Calculated properties

MoPd2Au [R-3m] by DFT-r2SCAN => field gradient's asymmetry (Mo) 0.00, field gradient Vzz (Pd) 5.92 ×10²¹ V/m², field gradient's asymmetry (Pd) 0.00
TaRhAuZn [P4mm] by DFT-r2SCAN => field gradient's asymmetry (Ta) 0.00, field gradient Vzz (Rh) 1.84 ×10²¹ V/m², field gradient's asymmetry (Rh) 0.00